Computed values

Calculations on interstitial H at the Pt(001)/GaN(0001) interface (1.42×10¹⁴/cm²) with DFT (r2SCAN) (remark: a lone dopant may differ; an idealized interface; this method failed its lab check on Si and Ge) yield a change in the conduction-band Schottky barrier with dopant segregation (doped − undoped) of -0.02 eV.
Calculations on N in place of C at the interface of TiC(111) on 4H-SiC(0001) (3.05×10¹⁴ per cm²) with hybrid DFT (HSE06) (remark: a lone dopant may differ; an idealized interface; the same calculation in r2SCAN failed its lab check on Si and Ge) yield a change in the conduction-band Schottky barrier with dopant segregation (doped − undoped) of 0.02 eV.
With hybrid DFT (HSE06), we obtain for gallium replacing germanium at the interface between NiGe(010) and Ge(001) (1.55×10¹⁴/cm²) (remark: a coarse k-mesh; an idealized interface; the same calculation in r2SCAN failed its lab check) a change in the conduction-band Schottky barrier with dopant segregation (doped − undoped) of 0.00 eV.
With DFT (r2SCAN), we obtain for tellurium replacing silicon at the interface between NiSi(100) and Si(111) (1.3×10¹⁴/cm²) (remark: an idealized interface; this method failed its lab check) a change in the conduction-band Schottky barrier with dopant segregation (doped − undoped) of 0.01 eV.
Calculations on germanium replacing silicon at the interface between TiSi(001) and Si(111) (1.95×10¹⁴/cm²) with hybrid DFT (HSE06) (remark: an idealized interface; the same calculation in r2SCAN failed its lab check) yield a change in the conduction-band Schottky barrier with dopant segregation (doped − undoped) of -0.01 eV.
Calculations on B impurity on a mixed (Ge,Si) site at the interface between Ti$_5$Si$_3$(0001) and Si$_{0.5}$Ge$_{0.5}$(111) (1.88×10¹⁴/cm²) with DFT (r2SCAN) (remark: another sort of site lies lower; an idealized interface; this method failed its lab check) yield a change in the conduction-band Schottky barrier with dopant segregation (doped − undoped) of -0.04 eV.
With hybrid DFT (HSE06), we obtain for Ge-for-Si substitution at the TiSi$_2$(010)/Si(001) interface, TiSi$_2$ in the C54 phase (1.35×10¹⁴/cm²) (remark: an idealized interface; the same calculation in r2SCAN failed its lab check) a change in the conduction-band Schottky barrier with dopant segregation (doped − undoped) of 0.00 eV.